First-principles data

Pr2Rh3Ir3B4 (space group P6/mmm, No. 191), pair: Ir Rh; PET-OMat, in a cluster expansion on structures that the potential relaxed and DFT didn't (remark: not scaled to DFT); antisite defect fraction xAS(1000 K) from a DFT-scaled MLFF cluster expansion: 50 %; ordering energy ΔE_ord (CE of a machine-learned interatomic potential, with scaling to DFT): 0.0 meV per atom